Calculated properties

According to r²SCAN, Mo2Co3Al (space group P4/mmm) has a unit cell volume (6 atoms) of 73.16 Å³.
According to r²SCAN, CuRuO$_{3}$ (space group Im$\bar{3}$) has a unit cell volume of 400.8 Å³, a number of formula units Z of 8 and a volume per atom of 10.02 Å³.
According to r2SCAN+rVV10, Be11C4N2 (space group Pm) has a unit cell volume of 119.5 Å³ and a number of formula units Z of 1.
According to r²SCAN, CaAgAs (space group P$\bar{6}$2m) has a unit cell volume (9 atoms) of 191.7 Å³.
At the r²SCAN level, LiFeS$_{2}$ (space group P1) shows a volume of the unit cell of 397.8 Å³, a number of atoms in the cell of 20 and a volume per atom of 19.89 Å³.
At the GGA-PBEsol level, rock-salt CaSe shows a unit cell volume of 202.9 Å³, a number of atoms in the cell of 8 and a volume per atom of 25.36 Å³.
At the GGA-PBEsol level, MgCd$_{2}$Te$_{3}$ (space group Cc) shows a volume of the conventional unit cell of 808.0 Å³, a number of atoms in the cell of 24 and a volume per atom of 33.67 Å³.
At the r²SCAN level, Ba$_{2}$Au$_{7}$Zn$_{12}$ (space group P$\bar{6}$) shows a cell volume (Z = 1) of 390.4 Å³.
According to r²SCAN, PdCr$_{2}$O$_{4}$ (space group I4$_{1}$/amd) has a unit cell volume (28 atoms) of 307.4 Å³.
At the MACE-MPA-0 (machine-learned potential) level, Cs$_{2}$TaOF$_{5}$ (space group I4mm) shows a conventional cell volume of 421.1 Å³, a number of atoms in the cell of 18 and a volume per atom of 23.40 Å³.
According to SevenNet-l3i5 (machine-learned potential), double perovskite Ba$_{2}$ScTaO$_{6}$ has a volume of the unit cell of 575.7 Å³ and a number of formula units Z of 4.
According to PET-OMat-S (machine-learned potential), V$_{3}$Mo$_{2}$ (space group R$\bar{3}$m) has a volume of the conventional unit cell (hexagonal axes) of 214.9 Å³, a number of formula units Z of 3 and a volume per atom of 14.32 Å³.
At the r2SCAN+rVV10 level, Rb$_{2}$TiSb$_{2}$Se$_{6}$ (space group C2/m) shows a conventional cell volume of 665.3 Å³ and a number of atoms in the cell of 22.
At the GGA-PBEsol level, V3Cu4 (space group P6/mmm) shows a unit-cell volume of 86.74 Å³ and a number of atoms in the cell of 7.
At the GAM level, AgIrS$_{2}$ (space group P$\bar{3}$m1) shows a cell volume V of 74.31 Å³ and a number of atoms in the cell of 4.
According to r²SCAN, K2NaAlAs2 (space group Ibam) has a volume of the unit cell of 650.9 Å³ and a number of atoms in the cell of 24.